According to HSE06, Cu3(AsO4)2 in P-1 has a largest atomic magnetic moment of 0.77 μB, a magnetization of 0.00 T and an energy advantage of parallel spin alignment over the best alternative arrangement of -7 meV per magnetic atom.

At the r²SCAN+U level, NaLiCa2Mn2V4(PO4)6 in P1 shows a largest atomic magnetic moment of 4.27 μB, a magnetization of 0.00 T and an energy advantage of parallel spin alignment over the best alternative arrangement of -42 meV per magnetic atom.